Computed values

Sr3Ga2O6 (space group I4/mmm) by strained cells' stresses (r²SCAN) => longitudinal (P-wave) modulus fed into AMSET 208 GPa
Zn4SiO6 (space group I-42d), temperature: 300, bands: hse06, carriers: electrons, doping: 19 by strained cells' stresses (r²SCAN) => longitudinal (P-wave) modulus fed into AMSET 181 GPa
La3CuO6 (space group P2/m) by strained cells' stresses (r²SCAN+U) => longitudinal (P-wave) modulus fed into AMSET 199 GPa
Cu2CdSiSe2S2 (space group C2) by strained cells' stresses (r²SCAN) => longitudinal (P-wave) modulus fed into AMSET 112 GPa
In2SiTe (space group I-42d), temperature: 600, bands: hse06, carriers: electrons, doping: 19 by strained cells' stresses (r²SCAN+rVV10) => longitudinal (P-wave) modulus fed into AMSET 78 GPa
CuAu3Ga2Al2Te8 (space group P-4), temperature: 900, bands: hse06, carriers: holes, doping: 19 by strained cells' stresses (r²SCAN) => longitudinal (P-wave) modulus fed into AMSET 84 GPa
LaNiBi (space group F-43m), temperature: 900, bands: hse06, carriers: electrons, doping: 19 by strained cells' stresses (r²SCAN) => longitudinal (P-wave) modulus fed into AMSET 130 GPa
HgZnTe2 (space group Pna2_1) by strained cells' stresses (r²SCAN) => longitudinal (P-wave) modulus fed into AMSET 69 GPa
Ga2SbP (space group I-42d), temperature: 600, carriers: electrons, doping: 19 by strained cells' stresses (r²SCAN+rVV10) => longitudinal (P-wave) modulus fed into AMSET 131 GPa
Zn2Ni3O8 (space group C2/m) by strained cells' stresses (r²SCAN+U) => longitudinal (P-wave) modulus fed into AMSET 248 GPa
SrIn2As2 (space group P2/m) by strained cells' stresses (r²SCAN) => longitudinal (P-wave) modulus fed into AMSET 88 GPa
CsIn5Te8 (space group P2), temperature: 600, bands: hse06, carriers: holes, doping: 19 by strained cells' stresses (r²SCAN+rVV10) => longitudinal (P-wave) modulus fed into AMSET 32 GPa